Computed values

* orthorhombic MgCdS2 (Pna2_1): r2SCAN+rVV10 volume of the unit cell 379.5 Å³, number of formula units Z 4
* cubic Ti7AlN2 (Fm-3m): BLYP volume of the unit cell (Z = 4) 589.9 Å³, volume per atom 14.75 Å³
* cubic Ba2LuWO6 (Fm-3m): GGA-PBE volume of the unit cell 589.2 Å³, number of atoms in the cell 40
* triclinic CaPbSb2O8 (P-1): r²SCAN volume of the unit cell (Z = 1) 154.2 Å³
* triclinic W3MoTe12O48 (P-1): r2SCANh volume of the unit cell (64 atoms) 746.9 Å³
* rhombohedral Bi2Sn3Te6 (R-3m): HSE volume of the unit cell (hexagonal axes, Z = 3) 1115 Å³, volume per atom 33.78 Å³
* tetragonal Pt2Si: GGA-PBEsol volume of the unit cell (6 atoms) 91.83 Å³, volume per atom 15.30 Å³
* monoclinic KNaTi2O5 (Cm): r2SCAN+rVV10 volume of the unit cell (18 atoms) 261.9 Å³, volume per atom 14.55 Å³
* LiPbWF8 (I-4): r2SCAN+U volume of the unit cell 297.2 Å³, number of atoms in the cell 22
* cubic Sr4SeS3 (Pm-3m): WC volume of the unit cell 221.4 Å³, number of formula units Z 1, volume per atom 27.67 Å³
* tetragonal Nb2Rh9Te2 (I4mm): r²SCAN volume of the unit cell (Z = 2) 429.8 Å³
* orthorhombic BaFeN2 (Cmce): r²SCAN volume of the unit cell (Z = 8) 505.6 Å³, volume per atom 15.80 Å³